First-principles data

orthorhombic Cu₂ZrGeO₆ (Ibca, no. 73) by DFT-r2SCAN -> crystal density 5.91 g cm⁻³, formation energy ΔEcp relative to the most competing phases 135 meV atom⁻¹, E_coh 5.29 eV per atom
CaCoNiSi2 (P42/mmc) by DFT-PBEsol -> reflectance at 589 nm 49.40 %, n at 589 nm 2.216, extinction coefficient k at 589 nm 2.679, n at 193 nm 1.960, extinction coefficient k at 193 nm 1.782, lowest optical-branch frequency at the BZ center (negative for an imaginary mode) 115.8 cm-1